{"formula": "NbS₄Sc", "sg": "No. 3", "xc": "r2SCAN", "unit cell volume (6 atoms) [Å³]": 134.3, "volume per atom [Å³]": 22.39}
{"formula": "KCo4O8", "sg": "P63/mmc", "xc": "r2SCAN", "unit cell volume [Å³]": 346.6, "number of atoms in the cell": 26, "volume per atom [Å³]": 13.33}
{"formula": "FeMnO₆Sb₂", "sg": "No. 146", "xc": "PBEsol", "unit-cell volume (hexagonal axes) [Å³]": 360.6, "number of atoms in the cell": 30}
{"formula": "C₂CaN₂Se₂", "sg": "No. 15", "xc": "optPBE-vdW", "volume of the unit cell (28 atoms) [Å³]": 540.4}
{"formula": "AlN₈ScY₆", "sg": "No. 10", "xc": "HSE06", "unit cell volume (16 atoms) [Å³]": 213.4}
{"formula": "Nd2Tb4O8(O2)", "sg": "P-1", "xc": "r2SCAN", "volume of the unit cell (16 atoms) [Å³]": 227.5}
{"formula": "Sc3BO6", "sg": "Pnma", "xc": "r2SCAN", "cell volume V (Z = 4) [Å³]": 433.2}
{"formula": "ordered Mg₀.₂₅Cd₀.₇₅O", "sg": "No. 221", "xc": "r2SCAN", "volume of the conventional unit cell [Å³]": 99.79, "number of atoms in the cell": 8}